First-principles data

TiTaRh2 [P4/mmm] by r2SCAN -> bare intraband plasma frequency ħω_p 5.60 eV, minimum unscreened ħω_p over polarizations 4.83 eV, energy of the lowest plasmon mode 10.26 eV, solar energy absorption of an opaque layer 39 %, daylight transmission at 10 nm thickness 18 %, width of the hyperbolic region 0.00 eV
Ti(10-10)/AcOCl(001) by r²SCAN+rVV10 (remark: this method failed a lab check: work of separation) -> work of separation W_sep 1.00 J/m2
trigonal Ca10(PO4)6Se [P-3], free carriers (electrons) by HSE06+SOC -> largest ratio of power factor to scattering time at 300 K 3.8 ×10¹⁰ W/(m K² s), largest ratio of power factor to scattering time at 600 K 10 ×10¹⁰ W/(m K² s), largest ratio of power factor to scattering time at 900 K 15 ×10¹⁰ W/(m K² s)
cubic intermetallic Sr2Au [Fm-3m] by PBEsol -> density of states within about 0.2 eV of the Fermi energy 1.016 states/eV per atom, mean Fermi velocity ⟨vF⟩ 3.712 10⁵ m/s, isotropic shear modulus μ (Hill approximation) 6.28 GPa, E_VRH 17.46 GPa, C11 54.77 GPa, C12 12.50 GPa
Nb2V3Ni [R-3m] by r2SCAN -> CIE 1976 lightness 83, CIELAB a* -2, b* (CIELAB color) 4, chroma in the CIE L*a*b* colour space 4
bixbyite In2O3 [Ia-3], Mg on In's site next to N on O's site by r2SCAN -> E(2+/+) - E_VBM 1.16 eV, E(+/−) - E_VBM 1.51 eV
Tm3Lu5O12 [R-3] by HSE06 (remark: 4f moments left out) -> magnetic moment 0.00 μ_B/atom
orthorhombic Li5SbSe4 [Immm] by r2SCAN -> electron effective mass along a 0.19 m0, electron effective mass along b 0.55 m0, electron effective mass along [001] 1.9 m0
tetragonal intermetallic Sc5Ni3 [P4/ncc] by r2SCAN -> V/N 18.2 Å³/atom
monolayer MoSSe (S side down) on Au(100) by r²SCAN+rVV10 -> unrelaxed separation energy per unit area 0.753 J/m2, equilibrium interlayer distance deq 2.634 Å, contact work function 5.184 eV, vacuum level shift on adding the 2D layer -0.959 eV
orthorhombic intermetallic V2IrPt5 [Amm2] by r2SCAN -> total spin moment (SOC included) 0.75 μB per formula unit
GaAs/In0.5Al0.4375Ga0.0625P heterojunction, (001) orientation, at the in-plane lattice constant of GaAs by HSE06+SOC -> Ev(GaAs) - Ev(In0.5Al0.4375Ga0.0625P) 0.725 eV, computed Eg(GaAs) 1.304 eV, computed Eg(In0.5Al0.4375Ga0.0625P) 2.197 eV